DFT results

r2SCAN predicts that Hf₂S (P6₃/mmc) has a cell volume V of 115.9 Å³ and a number of formula units Z of 2.
r2SCAN+rVV10 gives Ca2MgCdAs2Te (R3m) a cell volume V (hexagonal axes, Z = 3) of 541.4 Å³ and a volume per atom of 25.78 Å³.